r2SCAN gives Ca$_5$Sn$_2$ (Cccm) a volume of the conventional unit cell of 910.0 Å³ and a number of formula units Z of 4.

r2SCAN gives ScMgNi (I4mm) a cell volume (6 atoms) of 107.3 Å³.

CHGNet 0.3.0 (machine-learned potential) predicts that Pd$_2$Ni$_3$In$_2$ (C2/m) has a unit-cell volume of 208.7 Å³ and a number of formula units Z of 2.

PBEsol predicts that Zr$_2$As (I4/mmm) has a unit cell volume (Z = 4) of 229.3 Å³.

PBE+D3(BJ) predicts that GaBNAs (P$\bar{6}$m2) has a unit cell volume of 67.08 Å³ and a number of atoms in the cell of 4.

r²SCAN+rVV10 gives Ta$_4$Ni$_7$Ir$_7$Se$_2$ (Immm) a unit cell volume (40 atoms) of 585.2 Å³.

PET-OMAD-S+D3(BJ) (machine-learned potential) predicts that Mg$_2$CdCl$_6$ (C2/m) has a unit-cell volume (Z = 2) of 392.4 Å³ and a volume per atom of 21.80 Å³.

SevenNet-l3i5 (machine-learned potential) predicts that Ir7Al (I4/mmm) has a unit-cell volume of 230.5 Å³ and a number of formula units Z of 2.

PBE predicts that bismoclite (BiOCl) (P4/nmm) has a cell volume V (6 atoms) of 125.0 Å³.

r²SCAN+rVV10 predicts that ordered Mg$_{0.25}$Cd$_{0.75}$S (P$\bar{4}$3m) has a cell volume V (8 atoms) of 194.5 Å³.

r2SCAN predicts that TaCu3 (P63/mmc) has a unit cell volume of 105.3 Å³, a number of atoms in the cell of 8 and a volume per atom of 13.16 Å³.

r2SCAN predicts that Zr$_2$AuAs$_4$ (P$\bar{4}$m2) has a volume of the unit cell (7 atoms) of 137.3 Å³ and a volume per atom of 19.61 Å³.